Computed values

At the HSE06 hybrid DFT level, rhombohedral Ba₄CeMn₃O₁₂ in R-3m shows a sizes of the largest moments within atomic spheres (Mn) of 2.58 μB.